{"compound": "Co3RuNi4Si4", "space_group": "Cm", "method": "r2SCAN+rVV10", "remark": "doubtful: it includes the strain energy of another functional's geometry", "energy relative to the Pm order [meV/atom]": 2.092}